DFT results

ZnTeO4 in C2/c, at 600 K by r²SCAN -> median velocity of phonons carrying heat along the best-conducting direction 2.7 km s⁻¹, median lifetime of the phonons responsible for heat conduction along the easiest heat-flow direction 2.9 ps
ordered TiGe1.5Si0.5 in Pmma, orthorhombic, temperature: 300 K by r²SCAN -> v_median of heat carriers along the axis of smallest κ 2.7 km s⁻¹, median relaxation time τ of the heat carriers in the most thermally resistive direction 24 ps
YNb3S6 (yttrium niobium sulfide) in P63/mcm, hexagonal, temperature: 600 K by r²SCAN -> v_median of heat carriers along the axis of smallest κ 2.2 km s⁻¹, median relaxation time τ of the heat carriers in the most thermally resistive direction 11 ps
La3NS3 in Pnma, orthorhombic, temperature: 600 K by r²SCAN -> v_median of heat carriers along the axis of smallest κ 1.3 km s⁻¹, median relaxation time τ of the heat carriers in the most thermally resistive direction 5.7 ps
In2MoSbO8 in Cmmm, orthorhombic, temperature: 600 K by r2SCAN+U -> median velocity of phonons carrying heat along the best-conducting direction 3.2 km s⁻¹, median lifetime of the phonons responsible for heat conduction along the easiest heat-flow direction 4.7 ps
NbOI3 in C2, at 300 K by r2SCAN+rVV10 -> v_median of heat carriers along the axis of smallest κ 0.95 km s⁻¹, median relaxation time τ of the heat carriers in the most thermally resistive direction 10 ps
SnB2O3F2 in P31m, trigonal, temperature: 600 K by r2SCAN+rVV10 -> v_median of heat carriers along the axis of smallest κ 2.8 km s⁻¹, median relaxation time τ of the heat carriers in the most thermally resistive direction 15 ps
α-Cu3V2O8 in P-1, at 600 K by r²SCAN -> median velocity of phonons carrying heat along the best-conducting direction 2.1 km s⁻¹, median lifetime of the phonons responsible for heat conduction along the easiest heat-flow direction 1.4 ps